{"compound": "SnBaCl6", "space_group": "Cc", "method": "r2SCAN+rVV10", "n(Ba 5p) per atom summed over filled states": 6.0, "occupied Ba 5p band centre relative to the VBM [eV]": -10.95, "n(Sn 5s) per atom summed over filled states": 1.0, "occupied Sn 5s band centre relative to the VBM [eV]": -7.76, "n(Sn 5p) per atom summed over filled states": 1.8, "n(Cl 3p) per atom summed over filled states": 5.5}